[optPBE-vdW] Y₂FeAl₄Ge₂ [I4/mmm]: calculated band gap = 0.00 eV
[a learned potential, in random cells that it relaxed and DFT didn't] CuGaTeS [Cc], pair: S Te: ordering energy by a learned potential, in cells that it relaxed and DFT didn't = 16 meV per atom
[DFT (PBEsol)] HgAsP [R3m], (11-20) surface, 10.2 Å film: surface electron affinity = 4.52 eV
[r2SCAN meta-GGA] Hf₂V₃Co [R3̄m]: electron phonon coupling lambda = 0.23, three lowest branches share of lambda = 25 %, superconducting temperature = 0.00 K, superconducting temperature anisotropic = 0.00 K, Sommerfeld coefficient with phonon enhancement = 7.3 mJ/(K² mol of formula units), states of both spins at Fermi level = 0.42 per eV per atom
[r2SCAN meta-GGA] K₂LiGaF₆ [Fm3̄m], at 5 GPa: electron effective mass = 0.72 m_e
[r2SCAN+U] RbU(SO₄)₂ [P6₃/mmc]: quadrupole coupling size (S) = 1.21 MHz, highest NQR line (S) = 0.607 MHz
[r2SCAN+U+rVV10] MnMoTeO₆ [P2₁2₁2]: electron effective mass = 1.60 m_e
[HSE06 hybrid DFT] Pr3Si6N11 [P4bm]: electronic permittivity = 4.87, refractive index = 2.21, birefringence = 0.067, reflectance below the gap = 0.142, electronic polarisability = 33.6 Å³ per formula unit